Within r2SCAN+rVV10, a film of Zr(10-10) on CaO(100) is found to have a minimum interfacial distance of 2.20 Å and an interfacial dipole energy of 3.08 eV.